r²SCAN+U predicts that Ni1 O8 Pd1 V2 [P-3m1] has a bulk modulus B of 120 GPa.

r²SCAN+rVV10 gives KY2CuTeSe3 [Cmcm] a bulk modulus B of 46 GPa.

r2SCAN predicts that Mn2Ni9Pd [P4/mmm] has a bulk modulus B of 194 GPa.

r2SCAN predicts that BaSr2 [Cmcm] has a bulk modulus B of 11 GPa.

r2SCAN predicts that CoIr2 [Cmcm] has a bulk modulus B of 299 GPa.

r²SCAN+U predicts that F6 Mg1 Mn4 O4 [P1] has a bulk modulus B of 95 GPa.

r2SCAN gives Ba3 Mo1 N3 [P63/m] a bulk modulus B of 39 GPa.

r²SCAN+U gives Co1 O16 P4 V3 [P1] a bulk modulus B of 55 GPa.

LDA predicts that Co3 Mn1 Ni2 Pt2 [P-4m2] has a bulk modulus B of 219 GPa.

PBEsol gives As1 Rh1 Ti1 [F-43m] a bulk modulus B of 173 GPa.

r2SCAN predicts that NaCaNi2Ti8N12 [Pmma] has a bulk modulus B of 210 GPa.

r²SCAN+rVV10 predicts that Rb2Te (rubidium telluride) [P63/mmc] has a bulk modulus B of 16 GPa.

r²SCAN+U predicts that Fe1 In1 O6 Te1 [P42nm] has a bulk modulus B of 193 GPa.

r2SCAN predicts that Zr2Pd3Cu2 [C2/m] has a bulk modulus B of 159 GPa.

EAM (force field) gives Mo2 Ni1 Pt1 [Pmm2] (1/1 SL) a bulk modulus B of 132 GPa.

r2SCAN predicts that Lu4 N16 Na2 O1 Si9 [Cm] has a bulk modulus B of 181 GPa.

r2SCAN gives Mn1 P2 W1 [P63/mmc] a bulk modulus B of 150 GPa.

PBEsol gives ordered Ta0.5Nb0.5Pd [P4mm] a bulk modulus B of 216 GPa.

r2SCAN gives La2NiGa2 [C2/m] a bulk modulus B of 60 GPa.

r2SCAN gives TiRuRh2 [P4/mmm] a bulk modulus B of 258 GPa.

r²SCAN+rVV10 predicts that C24H30Ho2O18P6 [P-1] has a bulk modulus B of 19 GPa.

r2SCAN predicts that ScAu8Zn2 [C2/m] has a bulk modulus B of 135 GPa.

r2SCAN gives Hf5 Zn3 [P4/mmm] a bulk modulus B of 120 GPa.

r2SCAN gives PuS (plutonium monosulfide) [Pm-3m] a bulk modulus B of 90 GPa. Measurements on PuS (Fm-3m) find a bulk modulus of 119 GPa.